First-principles data

formula, space group, method, ρ [g/cm³], energy relative to competing phases [meV/atom]
ScAl2SbTe6, Pm, r2SCAN+D3, 5.12, 33